First-principles data

crystal	space group	method	result
La₂Y₃Ge₄	P2₁/c	r²SCAN	energy above the hull (EAH) 0.0 meV/atom; cohesive energy 4.98 eV per atom; DOS at the Fermi level 0.47 per eV per atom; bare Sommerfeld coefficient 10.08 mJ/(mol K²); volumetric mass density 5.94 g/cm3
BaZn(SeO₄)₂	R-3	r²SCAN	entropy of lattice vibrations at 50 K 28 J/(mol K); entropy of lattice vibrations at 100 K 86 J/(mol K); entropy of lattice vibrations at 200 K 190 J/(mol K); entropy of lattice vibrations at 298 K 272 J/(mol K); entropy of lattice vibrations at 600 K 448 J/(mol K); entropy of lattice vibrations at 1000 K 590 J/(mol K)
MgCoIn₄	Pmma	r²SCAN	energy above the hull (EAH) 61 meV/atom; cohesive energy 2.68 eV per atom; DOS at the Fermi level 0.34 per eV per atom; bare Sommerfeld coefficient 4.86 mJ/(mol K²); volumetric mass density 7.08 g/cm3
Sr₆YSc(BO₃)₆	R-3	r²SCAN	C_V,m at 50 K 102 J/(mol K); C_V,m at 100 K 262 J/(mol K); C_V,m at 200 K 445 J/(mol K); C_V,m at 298 K 544 J/(mol K); C_V,m at 600 K 691 J/(mol K); C_V,m at 1000 K 752 J/(mol K)